Compound & Space group & System & Theory & Remark & Result \\
\hline
La3Os & Pnma & - & r²SCAN & - & imaginary part of the dielectric constant due to interband transitions at 0.5 eV 95; imaginary part of the dielectric constant due to interband transitions at 0.75 eV 57; imaginary part of the dielectric constant due to interband transitions at 1 eV 43; imaginary part of the dielectric constant due to interband transitions at 1.25 eV 34; imaginary part of the dielectric constant due to interband transitions at 1.5 eV 26; imaginary part of the dielectric constant due to interband transitions at 2 eV 21 \\
HfZrV2As2 & I4mm & - & r²SCAN & - & mean imaginary part of the interband dielectric function from 800 to 2500 nm 31 \\
InSbS3 & C2/m & +1% (100) biaxial strain & r2SCAN+D3(BJ) & - & longest center-to-vertex distance in the In coordination polyhedron 2.622 Å; strain perpendicular to the (100) plane -0.787 % \\
ScInTe3 & Cmc21 & scandium vacancy defect & HSE & further charges may be stable & charge-state transition level (-1/-2) referenced to the VBM 0.50 eV; charge-state transition level (-1/-2) under the CBM 0.66 eV \\
La5SbTe5 & C2/m & - & r2SCAN+rVV10 & - & stiffness coefficient c44 13.4 GPa; stiffness coefficient c55 37.5 GPa; stiffness coefficient c66 14.2 GPa; stiffness coefficient c15 -16.4 GPa; stiffness coefficient c25 0.8 GPa; stiffness coefficient c35 17.4 GPa \\
Pt2Cu & Pnma & - & r²SCAN & - & bulk resistivity times mean free path along the axis where the product is largest 16.1 ×10⁻¹⁶ Ω m² \\
InSbSe3 & Cmc21 & - & r2SCAN with spin–orbit coupling & The undoped crystal's own electrons and holes change the coefficient by 10 μV/K or more up to 10¹⁸ per cm³ at 600 K and up to 10¹⁹ at 900 K, and the second set's often at heavier doping and lower temperature too. Those values, of which some even have their sign reversed, hang on the gap, and on giving electrons and holes the same relaxation time. r2SCAN usually makes a gap too narrow. HSE06 gives these bands a gap of 0.58 eV & σ/τ (undoped, 300 K) 0.00056 ×10¹⁸ per Ω m s; σ/τ (undoped, 600 K) 0.078 ×10¹⁸ per Ω m s; σ/τ (undoped, 900 K) 0.56 ×10¹⁸ per Ω m s \\
CdIn2Ga2P4Se & R3m & neutral selenium vacancy defect, Se-rich growth conditions & r2SCAN+rVV10 & - & energy of formation 2.32 eV \\
Ir2InGa2 & P4/mbm & - & r²SCAN & - & imaginary part of the dielectric constant due to interband transitions at 3 eV 9.4; imaginary part of the dielectric constant due to interband transitions at 5 eV 11 \\
Sc8AsP3Se4 & R-3m & - & r²SCAN & - & scandium 3d density of states at the Fermi energy per eV per scandium atom 0.70; arsenic 4s density of states at the Fermi energy per eV per arsenic atom 0.003; arsenic 4p density of states at the Fermi energy per eV per arsenic atom 0.067; phosphorus 3p density of states at the Fermi energy per eV per phosphorus atom 0.055; selenium 4p density of states at the Fermi energy per eV per selenium atom 0.073 \\
CdZrAg & P63/mmc & - & TM & - & electronic DOS in a window of about ±0.2 eV centered on the Fermi energy 0.470 states/eV per atom \\
MgRh4Zn2Sn & R-3m & - & r²SCAN & - & rhodium 4d density of states at the Fermi energy per eV per rhodium atom 0.44; zinc 3d density of states at the Fermi energy per eV per zinc atom 0.011; tin 5s density of states at the Fermi energy per eV per tin atom 0.026; tin 5p density of states at the Fermi energy per eV per tin atom 0.16 \\
K2CrBr6 & Fm-3m & - & HSE & - & theoretical band gap 0.00 eV \\
K2NbI8 & C2/m & - & r2SCAN+rVV10 & - & unscreened plasma frequency 2.16 eV; root-mean-square Fermi velocity 6.58 ×10⁵ m/s; ρλ 106 ×10⁻¹⁶ Ω m²; ω_p,min 0.09 eV; maximum plasma frequency 3.74 eV; ρλ along the most favorable axis 35.6 ×10⁻¹⁶ Ω m² \\
Y3Ga2Sn3 & Cmcm & - & r²SCAN & - & spectral reflectance R(λ) at 450 nm 54 %; spectral reflectance R(λ) at 550 nm 56 %; spectral reflectance R(λ) at 633 nm 57 %; spectral reflectance R(λ) at 650 nm 58 % \\
CaInGaO4 & P21/c & - & HSE & - & enthalpy of formation -2.14 eV atom⁻¹ \\
K2VCl4F2 & C2/m & - & r2SCAN+U & - & mean local plus induced spin moment per V atom 1 Bohr magnetons \\
TiOF2 & C2221 & - & r2SCAN+rVV10 & - & average atomic basin volume of titanium from Bader analysis 6.9 Å^3; average atomic basin volume of oxygen from Bader analysis 14.7 Å^3; average atomic basin volume of fluorine from Bader analysis 13.4 Å^3 \\
V2Mn4Al3 & P-3m1 & - & r²SCAN & - & distance between the nearest manganese and aluminum atoms 2.57 Å; distance between the nearest vanadium and manganese atoms 2.60 Å \\
ZnZr3 & P63/mmc & using the MgZr3 cell parameters & GGA-PBEsol & doubtful & electron-phonon resistivity at 300 K 151.8 μΩ·cm \\
Al9Si2O16(BO3) & Cm & - & r²SCAN & - & volume 10.6 Å^3/atom \\
Y2ScAlO & P4/mmm & - & r²SCAN & - & electric field gradient V_zz at Y -1.95 ×10²¹ V/m²; Y quadrupolar asymmetry parameter η_Q 0.27; electric field gradient V_zz at Sc -4.66 ×10²¹ V/m²; Sc quadrupolar asymmetry parameter η_Q 0.00; unsigned quadrupole coupling constant (QCC) of Sc 24.8 MHz; highest-frequency Sc NQR line 5.31 MHz \\
Mn5Cr4O12 & P-1 & - & r2SCAN+U & - & Mn 3d PDOS per atom integrated over occupied states 5.1; VBM-referenced center of mass of the occupied Mn 3d partial DOS -3.40 eV; Cr 3d PDOS per atom integrated over occupied states 4.1; VBM-referenced center of mass of the occupied Cr 3d partial DOS -2.87 eV; O 2p PDOS per atom integrated over occupied states 5.1; VBM-referenced center of mass of the occupied O 2p partial DOS -4.42 eV \\
Ba3SiO5 & I4/mcm & - & r²SCAN & - & theoretical density 5.75 g/cm^3; energy relative to competing phases -5 meV per atom; energy of cohesion 5.92 eV atom⁻¹ \\